Crystal	Symmetry	Theory	Result
MgGa2SnN4	I-42m, #121	r2SCAN meta-GGA	maximum electromechanical coupling coefficient k_t² 1.1 %; maximum longitudinal piezoelectric coefficient d33 2.3 pC/N; maximum longitudinal piezoelectric stress coefficient 0.58 C/m2; maximum effective transverse piezoelectric coefficient e31,f 0.54 C/m2; maximum longitudinal piezoelectric voltage coefficient 25.5 mV m/N; maximum piezoelectric energy-harvesting FOM (e31,f)²/(ε_0ε_r) 3.3 GPa
Cd3MnTe4	Pmm2, #25	r2SCAN+rVV10, with PBEsol+U's ε∞	maximum electromechanical coupling coefficient k_t² 0.2 %; maximum longitudinal piezoelectric voltage coefficient 28.7 mV m/N; maximum piezoelectric energy-harvesting FOM (e31,f)²/(ε_0ε_r) 0.1 GPa; largest squared coupling factor of the thickness-shear mode 0.4 %